Simulation summary

At the PET-MAD-S 1.6 (machine-learned potential) level, trigonal ordered PbGe0.5Sn0.5 (P3m1, No. 156) shows a unit cell volume (4 atoms) of 141.2 Å³.

At the PET-OMAD-S (machine-learned potential) level, Ti2CSn MAX phase shows a unit cell volume (8 atoms) of 116.2 Å³.